We ran LDA+SOC on Cu3Au-type PdCu3 and found that its volume of the unit cell is 47.10 Å³, its number of atoms in the cell is 4 and its volume per atom is 11.78 Å³. When RuO2 (space group P42/mnm) is calculated with DFT-LDA, the volume of the unit cell is 60.76 Å³ and the number of formula units Z is 2.